thortveitite-type Lu2O7Si2 by r²SCAN → position of the strongest Raman peak 412 cm-1, area % of the strongest Raman peak 17, scattering efficiency per unit path length and solid angle of the strongest Raman peak 15 ×10⁻⁹ per cm per sr, total Raman scattering efficiency 90 ×10⁻⁹ per cm per sr, directionally averaged high-frequency permittivity 3.10
AlBa2NdO5 (space group P2_1) by r²SCAN → position of the strongest Raman peak 144 cm-1, area % of the strongest Raman peak 10, scattering efficiency per unit path length and solid angle of the strongest Raman peak 21 ×10⁻⁹ per cm per sr, total Raman scattering efficiency 220 ×10⁻⁹ per cm per sr, directionally averaged high-frequency permittivity 3.71
SnWO4 (space group P213) by r²SCAN → position of the strongest Raman peak 116 cm-1, area % of the strongest Raman peak 26, scattering efficiency per unit path length and solid angle of the strongest Raman peak 490 ×10⁻⁹ per cm per sr, total Raman scattering efficiency 1900 ×10⁻⁹ per cm per sr, directionally averaged high-frequency permittivity 4.01
GeO5Sn3 (space group P2_1) by r²SCAN → position of the strongest Raman peak 188 cm-1, area % of the strongest Raman peak 20, scattering efficiency per unit path length and solid angle of the strongest Raman peak 860 ×10⁻⁹ per cm per sr, total Raman scattering efficiency 4400 ×10⁻⁹ per cm per sr, directionally averaged high-frequency permittivity 5.50
AsBePSi (space group I2_12_12_1) by r²SCAN → position of the strongest Raman peak 298 cm-1, area % of the strongest Raman peak 14, scattering efficiency per unit path length and solid angle of the strongest Raman peak 800 ×10⁻⁹ per cm per sr, total Raman scattering efficiency 5800 ×10⁻⁹ per cm per sr, directionally averaged high-frequency permittivity 9.16
Ag2Ga2SeTe3 (space group C2) by r2SCAN+rVV10 and r2SCAN → position of the strongest Raman peak 146 cm-1, area % of the strongest Raman peak 46, scattering efficiency per unit path length and solid angle of the strongest Raman peak 9300 ×10⁻⁹ per cm per sr, total Raman scattering efficiency 20000 ×10⁻⁹ per cm per sr, directionally averaged high-frequency permittivity 9.43
AlHSiSr (space group P3m1) by r²SCAN → position of the strongest Raman peak 152 cm-1, area % of the strongest Raman peak 53, scattering efficiency per unit path length and solid angle of the strongest Raman peak 3500 ×10⁻⁹ per cm per sr, total Raman scattering efficiency 6600 ×10⁻⁹ per cm per sr, directionally averaged high-frequency permittivity 11.29
O25PTa9 (space group I-4) by r²SCAN → position of the strongest Raman peak 665 cm-1, area % of the strongest Raman peak 16, scattering efficiency per unit path length and solid angle of the strongest Raman peak 270 ×10⁻⁹ per cm per sr, total Raman scattering efficiency 1700 ×10⁻⁹ per cm per sr, directionally averaged high-frequency permittivity 4.46
ScGe2TaO8 (space group I-4m2) by r²SCAN → position of the strongest Raman peak 377 cm-1, area % of the strongest Raman peak 26, scattering efficiency per unit path length and solid angle of the strongest Raman peak 150 ×10⁻⁹ per cm per sr, total Raman scattering efficiency 570 ×10⁻⁹ per cm per sr, directionally averaged high-frequency permittivity 4.36
LiInP2O7 (space group P21) by r²SCAN → position of the strongest Raman peak 255 cm-1, area % of the strongest Raman peak 10, scattering efficiency per unit path length and solid angle of the strongest Raman peak 17 ×10⁻⁹ per cm per sr, total Raman scattering efficiency 160 ×10⁻⁹ per cm per sr, directionally averaged high-frequency permittivity 2.60
AlCu2InS2Se2 (space group P1) by r²SCAN → position of the strongest Raman peak 207 cm-1, area % of the strongest Raman peak 21, scattering efficiency per unit path length and solid angle of the strongest Raman peak 3400 ×10⁻⁹ per cm per sr, total Raman scattering efficiency 16000 ×10⁻⁹ per cm per sr, directionally averaged high-frequency permittivity 7.66
Li2SeO4·H2O (space group P2_1) by r²SCAN → position of the strongest Raman peak 850 cm-1, area % of the strongest Raman peak 30, scattering efficiency per unit path length and solid angle of the strongest Raman peak 82 ×10⁻⁹ per cm per sr, total Raman scattering efficiency 280 ×10⁻⁹ per cm per sr, directionally averaged high-frequency permittivity 2.35
Bi2O4Sr (space group C2/m) by r2SCAN+rVV10 and r2SCAN → position of the strongest Raman peak 149 cm-1, area % of the strongest Raman peak 34, scattering efficiency per unit path length and solid angle of the strongest Raman peak 750 ×10⁻⁹ per cm per sr, total Raman scattering efficiency 2200 ×10⁻⁹ per cm per sr, directionally averaged high-frequency permittivity 4.65
tetragonal MoO4Sr by r²SCAN → position of the strongest Raman peak 902 cm-1, area % of the strongest Raman peak 36, scattering efficiency per unit path length and solid angle of the strongest Raman peak 310 ×10⁻⁹ per cm per sr, total Raman scattering efficiency 860 ×10⁻⁹ per cm per sr, directionally averaged high-frequency permittivity 3.46
C8H4O4Sn (space group C2) by r2SCAN+rVV10 and r2SCAN → position of the strongest Raman peak 171 cm-1, area % of the strongest Raman peak 8, scattering efficiency per unit path length and solid angle of the strongest Raman peak 160 ×10⁻⁹ per cm per sr, total Raman scattering efficiency 1900 ×10⁻⁹ per cm per sr, directionally averaged high-frequency permittivity 3.36
AgAlSeTe (space group I2_12_12_1) by r2SCAN+rVV10 and r2SCAN → position of the strongest Raman peak 166 cm-1, area % of the strongest Raman peak 44, scattering efficiency per unit path length and solid angle of the strongest Raman peak 1400 ×10⁻⁹ per cm per sr, total Raman scattering efficiency 3100 ×10⁻⁹ per cm per sr, directionally averaged high-frequency permittivity 6.89
ordered Mg0.25Zn0.75Te (space group I-42m) by r2SCAN+rVV10 and r2SCAN → position of the strongest Raman peak 75 cm-1, area % of the strongest Raman peak 39, scattering efficiency per unit path length and solid angle of the strongest Raman peak 63 ×10⁻⁹ per cm per sr, total Raman scattering efficiency 160 ×10⁻⁹ per cm per sr, directionally averaged high-frequency permittivity 6.99
OSn (space group Pmn2_1) by r2SCAN+rVV10 and r2SCAN → position of the strongest Raman peak 242 cm-1, area % of the strongest Raman peak 39, scattering efficiency per unit path length and solid angle of the strongest Raman peak 1200 ×10⁻⁹ per cm per sr, total Raman scattering efficiency 3100 ×10⁻⁹ per cm per sr, directionally averaged high-frequency permittivity 6.33
Cu2WSe4 (space group I-42m) by r2SCAN+rVV10 and r2SCAN → position of the strongest Raman peak 271 cm-1, area % of the strongest Raman peak 51, scattering efficiency per unit path length and solid angle of the strongest Raman peak 5700 ×10⁻⁹ per cm per sr, total Raman scattering efficiency 11000 ×10⁻⁹ per cm per sr, directionally averaged high-frequency permittivity 7.29
As2Ba4S (space group I-42d) by r2SCAN+rVV10 and r2SCAN → position of the strongest Raman peak 116 cm-1, area % of the strongest Raman peak 39, scattering efficiency per unit path length and solid angle of the strongest Raman peak 1800 ×10⁻⁹ per cm per sr, total Raman scattering efficiency 4600 ×10⁻⁹ per cm per sr, directionally averaged high-frequency permittivity 7.48